Calculated properties

trigonal CS2O3F2 (P3_121) was studied in r2SCAN+D4, where its magnetic moment per atom equals 0.00 μ_B/atom.
monoclinic Cr2GaBiS6 (P2_1/m) was studied in r2SCAN, where its stiffness coefficient c11 equals 84.3 GPa, its stiffness coefficient c12 equals 24.7 GPa, its stiffness coefficient c13 equals 20.2 GPa, its stiffness coefficient c22 equals 139 GPa, its stiffness coefficient c23 equals 31.4 GPa and its stiffness coefficient c33 equals 98.8 GPa.